DFT results

When TiCuAl2 [No. 119] is calculated with GAM, the bulk resistivity × MFP, basal plane is 11.20 10⁻¹⁶ Ω m² and the ρ0 × λ (∥ c) is 8.208 10⁻¹⁶ Ω m².

When Cr at the Ti position in Ba4TiSb4 [No. 137] (defect formation energy minimized over growth conditions) is calculated with r2SCAN+rVV10 with HSE06 band edges (remark: further charges may be stable), the charge-state +2 formation energy (EF at the VB maximum) is 1.76 eV, the charge-state +1 formation energy (EF at the VB maximum) is 1.12 eV, the charge-state 0 formation energy (EF at the VB maximum) is 0.96 eV, the charge-state -1 formation energy (EF at the VB maximum) is 1.56 eV, the charge-state -2 formation energy (EF at the VB maximum) is 2.37 eV and the charge-state -3 formation energy (EF at the VB maximum) is 3.43 eV.

When Mg2InSbN4 [No. 31] (temperature: 300, mass of: Mg, mass: 118.0) is calculated with Boltzmann equation in r2SCAN, with Mg's mass set to 118, the average lattice thermal conductivity at 300 K (BTE, r2SCAN) with the atomic mass of one element changed is 46.72 W m-1 K-1, the largest eigenvalue of κ_lat (r2SCAN, phonon BTE, T = 300 K, one element's mass altered) is 50.62 W m-1 K-1, the r2SCAN BTE phonon thermal conductivity κph in the direction of poorest heat conduction at 300 K, with one element assigned a different mass is 41.44 W m-1 K-1, the ratio of κph along the most conductive direction to that along the least conductive at 300 K with one element assigned a different mass (Boltzmann transport, r²SCAN meta-GGA) is 1.22, the r2SCAN BTE isotope-pure κph at T = 300 K, averaged over directions, with one element assigned a different mass is 56.09 W m-1 K-1 and the mean phonon Γ/ω at 300 K (r2SCAN BTE, atomic mass of one species altered) is 0.32 %.

When C15H15FN4O4 [No. 2] is calculated with r2SCAN+rVV10, the conduction-band density-of-states effective mass is 2.8 m_e, the Nc at 300 K is 1.2e+20 per cm³, the gap to the next-higher conduction band is 0.16 eV, the hole effective mass mp* is 22 m_e, the mdh* is 11 m_e and the Nv at 300 K is 8.7e+20 per cm³.

When N at the S position in Mg4HgS5 [No. 160] (Wyckoff 3a (0, 0, 0.15), at the chemical potential limit that most favors the defect) is calculated with r2SCAN with HSE06 band edges (remark: further charges may be stable), the charge-state +1 formation energy (EF at the VB maximum) is 4.33 eV, the charge-state 0 formation energy (EF at the VB maximum) is 4.21 eV and the charge-state -1 formation energy (EF at the VB maximum) is 4.59 eV.

When Sr2Ni2Ru2Si3Ge [C2] (-0.75% biaxial strain in the (001) plane) is calculated with PET-OMat-S (machine-learned potential), the wavenumber of the lowest-lying optical phonon at the Brillouin zone centre (negative if imaginary) is 106.6 cm-1.

We ran r²SCAN on SrDy2O4 [No. 62] (remark: 4f levels left out) and found that its computed E_gap is 4.23 eV.

We ran r2SCAN with HSE06 band edges on Cl at the O position in NaSn2(PO4)3 [No. 167] (36f site at (0.02, 0.19, 0.91), most favorable growth conditions for the defect) and found that its charge-state 0 formation energy (EF at the VB maximum) is 3.03 eV and its charge-state -1 formation energy (EF at the VB maximum) is 6.81 eV.